{"compound": "SrLaZnGaSbAsO2", "space_group": "R3m", "method": "r²SCAN+rVV10", "volume of the unit cell (hexagonal axes) [Å³]": 521.0, "number of formula units Z": 3, "volume per atom [Å³]": 21.71}
{"compound": "SnP3", "space_group": "R-3m, no. 166", "method": "PET-OMat-S (machine-learned potential)", "unit cell volume (hexagonal axes, Z = 6) [Å³]": 515.2, "volume per atom [Å³]": 21.47}
{"compound": "AlGeF5", "space_group": "P212121, no. 19", "method": "r2SCAN", "unit cell volume [Å³]": 360.9, "number of formula units Z": 4, "volume per atom [Å³]": 12.89}
{"compound": "LiFe2N2", "space_group": "Cc, no. 9", "method": "r2SCAN", "volume of the unit cell [Å³]": 213.8, "number of formula units Z": 4, "volume per atom [Å³]": 10.69}
{"compound": "VTaMoRu", "space_group": "P4mm", "method": "r2SCAN", "volume of the conventional unit cell (4 atoms) [Å³]": 60.20}
{"compound": "TaV2N3", "space_group": "P-6m2, no. 187", "method": "PET-OMat-S (machine-learned potential)", "volume of the unit cell [Å³]": 56.70, "number of formula units Z": 1}
{"compound": "K2CoV2O7", "space_group": "P-421m", "method": "r²SCAN+U", "unit cell volume (24 atoms) [Å³]": 398.6}
{"compound": "CdO", "space_group": "P4/nmm, no. 129", "method": "rVV10", "remark": "doubtful", "cell volume V [Å³]": 58.68, "number of formula units Z": 2}